compound & symmetry & system & theory & remark & surface energy [J/m2] \\
\hline
Ba$_2$MgO$_3$ & C2/c, no. 15 & (001) face & r2SCAN & - & 0.78 \\
FeNi2 & C2/m & (100) surface, ending in FeNi over 2 Ni & r2SCAN & - & 2.39 \\
Ni6GaAs & P4/mmm & (113) surface & r2SCAN & - & 1.81 \\
Ba$_2$N$_2$F & C2/c, no. 15 & (010) face, 6.2 Å thin film & PBEsol & - & 0.63 \\
SrRuIrSi$_2$ & I-4m2, no. 119 & (100) face, 8.3 Å thin film & HSEsol & doubtful: it includes the strain energy of another functional's geometry & 2.07 \\
LaCuTe$_2$ & P2$_1$/c, no. 14 & (011) face & r2SCAN+rVV10 & - & 0.48 \\
CaMg2Pt & Pnma & (011) surface, ending in CaMg over Pt & r2SCAN & - & 0.82 \\
W4Al & I4/m & (110) surface & r2SCAN & - & 3.21 \\
BeGeP$_2$ & Pna2$_1$, no. 33 & (120) face & r2SCAN & - & 0.97 \\
Sc$_3$NiAl$_3$Si$_2$ & P-62m, no. 189 & (10-10) face, 22.7 Å thin film & r2SCAN & - & 1.43 \\
Y$_3$Ge$_5$ & Fdd2, no. 43 & (133) face & r2SCAN & - & 0.89 \\
Sb$_2$Se$_3$ & R-3c, no. 167 & (01-12) face, terminated by Se over Sb & r2SCAN+rVV10 & - & 0.18 \\